Simulation summary

At the DFT (r2SCAN) level, Ba4AsBrCl4 [Cm] shows an electron band mass of 0.52 m0.
According to DFT (r2SCAN), In1 P1 S1 Zn1 [R3m, rhombohedral] has an average Zn Bader charge of 0.89 e, an average In Bader charge of 1.04 e, an average P Bader charge of -0.95 e and an average S Bader charge of -0.98 e.
According to DFT (r2SCAN), K1 Nb3 O9 Rb2 [P3m1, trigonal] has a cell volume per atom of 13.5 Å3/atom.
According to r2SCAN with HSE06 band edges, a Si_Al center in Al1 B1 Ba1 F2 O3 [P-62c, hexagonal] (optimal growth conditions for forming the defect) (remark: further charges may be stable) has an E_form at the VBM (q = +1) of -3.91 eV, an E_form at the VBM (q = 0) of 3.50 eV and an E_form at the VBM (q = -1) of 9.00 eV.
According to DFT (r2SCAN), Ge1 Ir1 Mn1 Ti1 [F-43m, cubic] has a vibrational free energy at 50 K of 39 meV atom⁻¹, a vibrational free energy at 100 K of 37 meV atom⁻¹, a vibrational free energy at 200 K of 23 meV atom⁻¹, a vibrational free energy at 298 K of -1 meV atom⁻¹, a vibrational free energy at 600 K of -115 meV atom⁻¹ and a vibrational free energy at 1000 K of -326 meV atom⁻¹.
According to DFT (r2SCAN), Cu1 Ir2 Ru1 [P4/mmm, tetragonal] has a volume-specific absorption cross-section σ_abs/V of a small sphere in H₂O (400–700 nm) of 7.9 μm²/μm³ and a volume-specific absorption cross-section σ_abs/V of a small sphere in H₂O (700–1350 nm) of 1.8 μm²/μm³.
According to DFT (r2SCAN), a (01-12)-oriented surface of Hf1 N2 Sc2 [R-3m, rhombohedral] (top layer Sc, then N) has a Δz of surface Sc (positive away from the slab center) of -0.11 Å.
At the DFT (r2SCAN) level, Ag3 Au1 [Pmmm, orthorhombic] shows a wavelength at the reflectance minimum of 410 nm and a reflectivity at the dip of 29 %.
At the DFT (r2SCAN) level, Al1 Ir1 Rh1 Ti1 [F-43m, cubic] shows an absorptive part of the interband relative permittivity at 0.5 eV of 43, an absorptive part of the interband relative permittivity at 0.75 eV of 31, an absorptive part of the interband relative permittivity at 1 eV of 19, an absorptive part of the interband relative permittivity at 1.25 eV of 11, an absorptive part of the interband relative permittivity at 1.5 eV of 13 and an absorptive part of the interband relative permittivity at 2 eV of 21.
According to DFT (r2SCAN), Co2 P2 Y1 [Fmmm, orthorhombic] has a density of electronic states g(E) within roughly 0.4 eV on either side of the Fermi level of 0.339 states/eV per atom, a spin polarisation in the vicinity of the Fermi level of 3.46 % and a largest on-site spin moment of 0.850 μB.
At the PET-OMat-S (machine-learned potential) level, HfTiNiW3 [R3m] shows a formation energy from the elements of -0.04 eV/atom.
At the r2SCAN+rVV10 level, GaAlTe2 [P-6m2] shows a magnitude of e²qQ/h at the Al site of 11.9 MHz and a highest-frequency Al NQR line of 3.57 MHz.